Calculated properties

crystal	symmetry	method	computed band gap [eV]
IrO2F	Cc, #9	HSE06	0.00
AlCuLi2SiS5	C2221, #20	HSE06	2.91
Zn3HgSe4	P-4m2, #115	LDA	0.32
C22H40N4	P-1, #2	HSE06	2.72